Computed values

1. Al7InN2Sb6 (space group Pmm2), on the lattice of InAl7N2As6: HSE06 calculated band gap 0.0 eV
2. Sn3Ir2 (space group P63/mmc): r2SCAN calculated band gap 0.0 eV
3. ZrZnSb2 (space group Amm2): r2SCAN plasma frequency 5.01 eV, rms Fermi velocity 6.41 ×10⁵ m/s, resistivity times mean free path 13.7 ×10⁻¹⁶ Ω m², lowest plasma frequency 4.05 eV, highest plasma frequency 5.57 eV, resistivity times mean free path along best axis 10.8 ×10⁻¹⁶ Ω m²
4. CuNiMg2Ge2 (space group Ibam): r2SCAN colour CIELAB (L*) 69, colour CIELAB (a*) 11, colour CIELAB (b*) 3, colour CIELAB (C*) 11
5. CuAg2Co (space group P4/mmm): SevenNet-0 (machine-learned potential) shear modulus (Hill average) 26.42 GPa, Young's modulus (Hill average) 72.80 GPa, elastic constant C11 168.1 GPa, elastic constant C12 54.02 GPa, elastic constant C13 83.86 GPa, elastic constant C33 117.1 GPa
6. Nd2Te3 (space group Pnma), at 600 K: r2SCAN+rVV10 median free path (heat carriers) 7.6 nm, median speed (heat carriers) 1.6 km/s, median lifetime (heat carriers) 4.5 ps
7. amorphous In2O3, substitutional Ga impurity at the In site (GaIn), mean over sites, Fermi level at the valence band's top, against α-Ga and tetragonal In: r2SCAN (remark: the same calculation in HSE06 failed its lab check; a learned potential made the glass) formation energy (charge +1) -0.42 eV, formation energy (charge 0) -0.37 eV
8. Sn2MnZnO6 (space group R3): r2SCAN+U highest phonon frequency 642 cm-1, highest longitudinal phonon frequency at gamma 627 cm-1, mean phonon frequency 341 cm-1, Debye temperature of the mean phonon frequency 655 K, widest phonon gap 29 cm-1, zero point energy 63.5 meV/atom
9. BiPd (space group P63/mmc): PBEsol+SOC electron phonon coupling lambda 0.45, three lowest branches share of lambda 47 %, superconducting temperature 0.36 K, superconducting temperature anisotropic 0.38 K, superconducting temperature by McMillan's formula 0.42 K, superconducting temperature by Allen and Dynes formula 0.43 K; vs measured: BiPd (α, P21): superconducting temperature = 3.7 K (single crystal, tunnel diode oscillator)
10. Au5NiP (space group P4/mmm): LAK density of states within about 0.2 eV of the Fermi level 0.573 states/eV per atom
11. Ga2Cu3Ni3 (space group Pmmm): r2SCAN lattice constant a 3.615 Å, lattice constant b 3.680 Å, lattice constant c 6.920 Å, density 9.131 g/cm³, mean distance to the nearest neighbour 2.491 Å, shortest distance from Cu to its first shell of neighbours 2.493 Å
12. BiYO3 (space group R3c), substitutional F impurity at the O site (FO): r2SCAN with HSE06 band edges (remark: further charges may be stable) transition level above valence band (+1/0) 3.19 eV, transition level below conduction band (+1/0) 1.11 eV